First-principles data

* BaPbHf2O6 [Fm-3m, cubic]: HSE06 hybrid DFT formation energy -2.99 eV per atom
* NOBrF6 [P1, triclinic]: r²SCAN+D4 formation energy -0.84 eV per atom